Computed values

| formula | space group | system | experiment | method | remark | result |
|---|---|---|---|---|---|---|
| hexagonal boron nitride | - | (0001) slab, outermost layer BN, subsurface BN | - | r2SCAN+rVV10 | - | work of cleavage 25.1 meV/Å²; mean in-plane tensile surface stress 0.0 N/m |
| Cd2SiTe4 | I-42m | - | - | PBEsol | doubtful | conduction-band effective mass 0.16 m0 |
| Mn2PtTe6 | P-31m | - | - | r2SCAN+rVV10 | - | exfoliation energy normalised by in-plane area 24.8 meV/Å²; exfoliation energy 113 meV atom⁻¹; monolayer density of states at the Fermi level 0.45 per eV per atom; monolayer WF 4.79 eV; M_tot (monolayer) 6.2 μB per formula unit |
| Fe3Ni2Pt4 | C2/m | - | - | r2SCAN | metallic, and in good metals electrons carry most of the heat | B/G 2.67; longitudinal sound velocity 4.72 km s⁻¹; shear wave velocity 2.36 km s⁻¹; vm 2.64 km s⁻¹; θ_Debye 331 K; κL,min 0.93 W/m·K |
| Sr3GeO5 | P4/ncc | 300 K | - | r2SCAN | - | phononic part of the thermal conductivity 2.3 W/m·K; isotopically pure lattice thermal conductivity 2.3 W/m·K; lattice thermal conductivity of a polycrystal with 100 nm grains 2.0 W/m·K; lattice thermal diffusivity αL 1.1 mm²/s; constant-volume heat capacity 2.21 MJ/(m³ K); Cv-weighted anharmonic phonon linewidth as % of frequency 3.5 |
| tetragonal CuGaTe2(110)/tetragonal CdSnAs2(110) interface | - | - | - | r2SCAN+rVV10 | not checked against measurements | ΔEv (film relative to the substrate) 0.43 eV; ΔEc (film relative to the substrate) 1.04 eV |
| doubly ordered perovskite NaHoNiWO6 | - | - | - | r2SCAN+U | 4f levels left out | distance to the convex hull 8 meV atom⁻¹; mass density 7.77 g/cc; net magnetic moment excluding 4f moments 0.00 μB per formula unit |
| GaAs0.625P0.375/Ge on Ge(110) | - | - | - | HSE06 + SOC | this method failed a lab check: barrier for electrons | ΔEc (second layer relative to the first layer) -0.139 eV |
| Ag5Mn2F12 | C2/m | - | - | r2SCAN+U | - | computed smallest direct gap 0.73 eV |
| RuIr8 | I4/mmm | uniaxially strained by -3% along [100] | - | r2SCAN | - | length of lattice vector c 3.886 Å; mass density 21.64 g/cc; average nearest-neighbor distance 2.627 Å; shortest Ru–neighbor distance in the first coordination shell 2.628 Å; maximum first-shell bond length around ruthenium 2.710 Å; average lateral strain 0.696 % |
| MoMnFeAl | P4mm | (100) in-plane biaxial strain of +2.4% | - | HSE06 | - | average DOS within approximately ±0.2 eV of the Fermi level 0.200 states/eV per atom; Fermi-surface average of vF 4.101 10⁵ m/s; E(ε) − E(0) 21.00 meV atom⁻¹; avg. in-plane stress (+ = tension) 10.75 GPa |
| LaFe2In | Pmma | - | - | r2SCAN | metallic, and in good metals electrons carry most of the heat | B/G 2.86; longitudinal sound velocity 3.69 km s⁻¹; shear wave velocity 1.80 km s⁻¹; vm 2.02 km s⁻¹; θ_Debye 219 K; κL,min 0.54 W/m·K |
| Sr4Sn4O11 | P1 | p-type transport | - | r2SCAN + SOC | - | Seebeck coefficient at 600 K and a carrier concentration of 1e+18 cm⁻³ 611 μV/K; Seebeck coefficient at 600 K and a carrier concentration of 1e+19 cm⁻³ 413 μV/K; Seebeck coefficient at 600 K and a carrier concentration of 1e+20 cm⁻³ 217 μV/K; Seebeck coefficient at 600 K and a carrier concentration of 1e+21 cm⁻³ 51 μV/K |
| BiSb3S3Te3 | Imm2 | at 2 GPa | - | PBEsol | - | cell volume per atom 25.8 Å^3/atom |
| SnSi5C2 | Pmm2 | +5.4% shear strain between [010] and [100] | - | PET-OMAD-S (machine-learned potential) | - | E(ε) − E(0) 9.652 meV atom⁻¹; τ 3.713 GPa |
| F-43m ZnS(100) on P4/nmm SnO(001) | - | - | - | r2SCAN+rVV10 | - | interfacial work of separation 0.556 J/m2; shortest distance across the interface 2.87 Å; interfacial dipole 1.03 eV |
| tetragonal scheelite bismuth vanadate | - | nitrogen incorporated on the oxygen sublattice | - | r2SCAN with HSE06 band edges | - | luminescence band width at 300 K for capture of an electron by the defect with charge 0 0.62 eV |
| cupric oxide | I4/m | 300 K | - | r2SCAN | - | a-axis κph within one 100 nm crystallite 7.7 W/m·K; lattice contribution to the thermal conductivity along b within one grain of size 100 nm 7.7 W/m·K; lattice contribution to the thermal conductivity along c within one grain of size 100 nm 23 W/m·K |
| CdZnGeSe4 | I-4 | (001) in-plane biaxial strain of -4.5% | - | r2SCAN | doubtful | directional harmonic mean hole mass ⟨1/mh*⟩⁻¹ 0.726 m0 |
| Cd8Te7Se | F-43m | Te vacancy, site 4a at 0 0 0, in the growth that favours it most | - | r2SCAN+rVV10 with HSE06 band edges | further charges may be stable | defect formation energy of the +2 charge state for EF at the valence band edge 0.10 eV; defect formation energy of the 0 charge state for EF at the valence band edge 1.54 eV |
| Y4SiSe2S | P2/m | - | - | r2SCAN | - | CIELAB lightness L* 60; a* coordinate in CIELAB color space -3; CIE b* 4; CIELAB chroma 5 |
| amorphous SrTiO3 | - | vacancy on the strontium site | - | HSE06 | this method missed its lab check; a learned potential made the glass; only 2 of 6 sites gave a value | site-to-site standard deviation of the vertical transition level (-2 → -1) relative to the valence band maximum 0.17 eV |
| Ni3Ta7O20 | C2/m | - | - | r2SCAN | - | formation energy -2.68 eV atom⁻¹ |
| H6VO3F3 | R3m | - | - | PBEsol | - | formation energy -1.69 eV atom⁻¹ |
| C14H16N8O4Pt | P-1 | - | - | r2SCAN+rVV10 | - | electron effective mass at 5° from the c axis 2.6 m0; electron eff. mass (18° off the (100) normal) 30 m0 |
| Y2Pt3CuGa4 | P-4m2 | - | - | r2SCAN | - | Re εr at 633 nm wavelength -9.2; imaginary permittivity ε″ at 633 nm 11 |
| Rb2Y2SnS6 | C2/m | - | - | r2SCAN+rVV10 | - | b-axis electron effective mass 0.51 m0; effective electron mass in the a direction 0.51 m0; me* (⊥ ab) 7.8 m0 |
| ZnHOF | R3m | started as Cm | ZnHOF (Pna21): optical gap 3.6 eV (298 K, direct transition assumed, UV-Vis Tauc plot) | evGW0@r2SCAN | - | computed bandgap 6.61 eV |
| NiSn | P6/mmm | - | - | r2SCAN | - | average Bader charge of Ni -0.32 e; average Bader charge of Sn 0.32 e |
| InSbS | C2/m | fluorine incorporated on the sulfur sublattice | - | r2SCAN+rVV10 with HSE06 band edges | further charges may be stable | E_ZPL (hole capture, initial charge -1) 0.86 eV; reorganisation energy λ for hole capture by a centre of charge -1 0.75 eV |
| B2 FeCo | - | - | - | r2SCAN | - | 3d orbital population per Fe atom (occupied states) 6.6; DOS-weighted average of E − EF over occupied Fe 3d states -3.59 eV; 3d orbital population per Co atom (occupied states) 7.8; DOS-weighted average of E − EF over occupied Co 3d states -3.01 eV |
| Sb2TeS5 | Cmcm | - | - | r2SCAN+rVV10 | - | cell volume per atom 29.9 Å^3/atom |